Calculated properties

With r2SCAN, we obtain for La$_2$Pd$_4$SnP$_3$ (P-4m2, No. 115) an ε$_2$ at 3 eV excluding the intraband (Drude) term of 11 and an ε$_2$ at 5 eV excluding the intraband (Drude) term of 9.1. Calculations on La$_3$PdIn$_5$ (P-62m, No. 189) with r2SCAN yield an electronic density of states at the Fermi level N(E$_F$) of 0.40 per eV per atom.